DFT results

With r2SCAN+U+rVV10, we obtain for NaFe2Br8 (P-1) an average Bader charge of Na of 0.88 e, an average Bader charge of Fe of 1.40 e and an average Bader charge of Br of -0.46 e.
With r2SCAN+rVV10, we obtain for NaBa3US6 (R-3c) an average Bader charge of Na of 0.86 e, an average Bader charge of Ba of 1.50 e, an average Bader charge of U of 2.13 e and an average Bader charge of S of -1.25 e.
Calculations on Ca3Cu2Ga7 (R-3m) with r²SCAN yield an average Bader charge of Ca of 1.32 e, an average Bader charge of Cu of -0.38 e and an average Bader charge of Ga of -0.46 e.
With r²SCAN, we obtain for Ca4Ga3Al (Pmm2) an average Bader charge of Ca of 1.33 e, an average Bader charge of Ga of -1.53 e and an average Bader charge of Al of -0.71 e.
Calculations on GeIrS4 (C2/m) with r2SCAN+rVV10 yield an average Bader charge of Ge of 1.33 e, an average Bader charge of Ir of 0.67 e and an average Bader charge of S of -0.50 e.
Calculations on ordered Cs0.8Rb0.2Br (I4/mmm) with r2SCAN+rVV10 yield an average Bader charge of Cs of 0.83 e, an average Bader charge of Rb of 0.85 e and an average Bader charge of Br of -0.84 e.
Calculations on Hf5ZrRu6 (Cmmm) with r²SCAN yield an average Bader charge of Hf of 1.57 e, an average Bader charge of Zr of 1.58 e and an average Bader charge of Ru of -1.58 e.
Calculations on PtAg8Au2 (Immm) with r²SCAN yield an average Bader charge of Pt of -0.50 e, an average Bader charge of Ag of 0.15 e and an average Bader charge of Au of -0.35 e.